{"compound": "LiPbRhF6", "space_group": "P-31c", "method": "r²SCAN", "energy separation ΔE to the next valence band [eV]": 0.08}
{"compound": "zirconium magnesium molybdate (MgZrMo3O12)", "space_group": "Pna21", "method": "r²SCAN", "energy separation ΔE to the next valence band [eV]": 0.00}
{"compound": "RbSm2Ag3Se5", "space_group": "Cmcm", "method": "r²SCAN+rVV10", "energy separation ΔE to the next valence band [eV]": 0.06}
{"compound": "C10H6AgNO2", "space_group": "P-1", "method": "r²SCAN+rVV10", "energy separation ΔE to the next valence band [eV]": 0.03}
{"compound": "K4ZnU3N8", "space_group": "R-3m", "method": "r²SCAN", "energy separation ΔE to the next valence band [eV]": 0.30}
{"compound": "V2MoO8", "space_group": "Cm", "method": "r²SCAN+rVV10", "energy separation ΔE to the next valence band [eV]": 0.04}
{"compound": "NaCuGa2Se4", "space_group": "I-4", "method": "r²SCAN", "energy separation ΔE to the next valence band [eV]": 0.12}
{"compound": "Ac2TiP2N6", "space_group": "R-3m", "method": "r²SCAN", "energy separation ΔE to the next valence band [eV]": 0.66}